r²SCAN+rVV10 predicts that the (210) surface of AgBa4LiNa2Te4F4 [P-4m2, #115] has a surface energy of 0.6 J/m^2.
r²SCAN gives the (111) surface of GaTaHf3Si [C2, #5] a surface energy of 2.3 J/m^2.
r²SCAN predicts that the (100) surface of pyrite-type platinum diphosphide [Pa-3, #205] has a surface energy of 1.6 J/m^2.
r²SCAN+rVV10 gives the (103) surface of CuRb3O2F2 [Immm, #71] a surface energy of 0.4 J/m^2.
r²SCAN gives the (221) surface of Ir3ThB [Pm-3m, #221] (remark: perhaps lowered by a distortion) a surface energy of 1.8 J/m^2.
r²SCAN+D4 gives the (010) surface of In3BAs2Sb2 [Cm, #8] (6.3 Å film) (remark: doubtful: it includes the strain energy of another functional's geometry) a surface energy of 0.6 J/m^2.
r²SCAN gives the (10-14) surface of BaSrPb6 [R3m] a surface energy of 0.5 J/m^2.
PET-OMat-S (machine-learned potential) predicts that the (10-10) surface of AlZn2Y3Mg3 [P-62m, #189] (6.6 Å film) has a surface energy of 1.1 J/m^2.
r²SCAN gives the (111) surface of UCdPb2O8 [Pmmm, #47] a surface energy of 0.8 J/m^2.
LDA predicts that the (010) surface of Pb2MgSSe2 [Imm2, #44] (11.8 Å film) (remark: doubtful: it includes the strain energy of another functional's geometry) has a surface energy of 0.3 J/m^2.
r²SCAN+rVV10 gives the (221) surface of BeSb2 [C2/c, #15] a surface energy of 0.7 J/m^2.
r²SCAN+rVV10 gives the (100) surface of Ni3PtCr [C2/m, #12] (12.7 Å film) a surface energy of 2.6 J/m^2.